Within PBEsol+DMFT, ScTiInAl [I4/mmm] (using the ZrScInAl cell parameters) is found to have a maximum dynamically screened moment of a d shell in the paramagnetic state of 0.952 μB, an instantaneous d-shell moment (maximum over sites) of 1.829 μB and a mass enhancement factor of 1.950.
Within BLYP, WOF4 [P-1] (remark: it relaxed far from the starting structure) is found to have a formation energy per atom of -2.75 eV per atom. When WOF4 (C2/m) is measured, the formation enthalpy is -2.43 eV/atom (298 K).